{"formula": "Zr2Ni", "sg": "I4/mcm, tetragonal", "xc": "PBEsol", "unit cell volume [Å³]": 212.3, "number of formula units Z": 4}
{"formula": "Hf2(CN2)N2", "sg": "P-3m1, trigonal", "xc": "r2SCAN+rVV10", "unit cell volume (7 atoms) [Å³]": 85.33, "volume per atom [Å³]": 12.19}